lithium aluminum disulfide [No. 194]; DFT (LDA); hole conductivity effective mass (directional harmonic mean) 0.733 m_0
Mg₂ZrGeN₄ [No. 10]; rVV10; hole conductivity effective mass (directional harmonic mean) 0.343 m_0
post-perovskite CaPtO₃, applied [100]–[010] shear of +0.75%; TASK (remark: doubtful); hole conductivity effective mass (directional harmonic mean) 2.153 m_0
SrSnSSe [No. 25]; WC (remark: doubtful: the gap is so narrow that the bands may be inverted); hole conductivity effective mass (directional harmonic mean) 0.072 m_0
chalcopyrite copper aluminium diselenide, uniaxially strained by -1% along [001]; DFT-PBEsol; hole conductivity effective mass (directional harmonic mean) 0.319 m_0; energy difference ΔE with respect to the unstrained lattice 0.345 meV/atom; uniaxial normal stress (compression negative) -0.492 GPa
Nb₂MoO₈ [No. 35]; DFT-r2SCAN; hole conductivity effective mass (directional harmonic mean) 2.255 m_0
Pb₂GaO₃Br [No. 129], external pressure of 9 GPa; DFT-r2SCAN; hole conductivity effective mass (directional harmonic mean) 0.687 m_0
Pb₃Zn₃Te₅Se [No. 8]; r2SCAN+rVV10; hole conductivity effective mass (directional harmonic mean) 0.334 m_0; VRH shear modulus G 12.47 GPa; isotropic Young's modulus in the Voigt–Reuss–Hill (VRH) scheme 31.84 GPa; highest zone-center phonon frequency of the computed cell 243.6 cm-1; mixing enthalpy with respect to R3m PbZnSe₂ and R3m PbZnTe₂ -4.239 meV/atom; ν_VRH 0.277